revPBE+D3 run on Co1 Ga3 in P4_2/mnm finished: net magnetic moment = 0.00 μB per formula unit
r2SCAN meta-GGA run on Ir1 Mn7 in Fm-3m finished: net magnetic moment = 9.91 μB per formula unit
r2SCAN+U run on F2 K3 O5 Pu2 in P-1 finished: net magnetic moment = 0.00 μB per formula unit
r2SCAN meta-GGA run on In4 Li2 Nd3 in C2/m (remark: 4f moments left out) finished: net magnetic moment = 0.00 μB per formula unit
r2SCAN meta-GGA run on Ba3 O7 Ru2 in I4/mmm finished: net magnetic moment = 4.14 μB per formula unit
r2SCAN meta-GGA run on orthorhombic silicon disulfide in Ibam finished: net magnetic moment = 0.00 μB per formula unit
GGA-PBEsol run on Al2 Cr1 Mn1 Pt4 in P4mm finished: net magnetic moment = 0.00 μB per formula unit
r2SCAN meta-GGA run on P2 Pt6 Sr1 in Pa-3 finished: net magnetic moment = 0.00 μB per formula unit
rev-vdW-DF2 run on Cl4 Mo1 Sr1 in P4/mmm finished: net magnetic moment = 0.00 μB per formula unit
r2SCAN+U run on Cl6 Cr1 K2 Li1 in P-3m1 finished: net magnetic moment = 0.00 μB per formula unit
r2SCAN meta-GGA run on L10 iron platinum finished: net magnetic moment = 3.54 μB per formula unit
r2SCAN meta-GGA run on Fe1 K2 O4 Si1 in Pc finished: net magnetic moment = 0.00 μB per formula unit
r2SCAN meta-GGA run on Ge3 Te1 Th2 in Ama2 finished: net magnetic moment = 0.00 μB per formula unit
PBEsol+U run on Br2 F2 K2 Ni1 in C2/m (remark: another spin order may be lower) finished: net magnetic moment = 2.00 μB per formula unit
r2SCAN+rVV10 run on Na2CeInTe4 in P2/m finished: net magnetic moment = 0.00 μB per formula unit
DFT-LDA run on Co2IrAl3 in P4/mmm finished: net magnetic moment = 0.00 μB per formula unit
HSE06+D3 run on EuCdGeSe4 in Ama2 (remark: in its own antiferromagnetic order) finished: net magnetic moment = 0.00 μB per formula unit
HSE06 hybrid DFT run on Ba2 O6 Pt1 Th1 in Fm-3m finished: net magnetic moment = 0.00 μB per formula unit
GGA-PBEsol run on Au7 Cu3 in P4/mmm finished: net magnetic moment = 0.00 μB per formula unit
r2SCAN+SOC run on As1 Np1 Te1 in P4/nmm (remark: other calculations of this phase find no net moment) finished: net magnetic moment = 3.42 μB per formula unit
HSE06 hybrid DFT run on O12 Ra4 Sr3 in C2/c finished: net magnetic moment = 0.00 μB per formula unit
r2SCAN meta-GGA run on Ag1 Pb1 Yb1 in P-62m finished: net magnetic moment = 0.00 μB per formula unit
r2SCAN+U run on In1 Ni1 O3 in P31c finished: net magnetic moment = 0.00 μB per formula unit
r2SCAN meta-GGA run on Fe5 Ni7 in C2/m finished: net magnetic moment = 19.15 μB per formula unit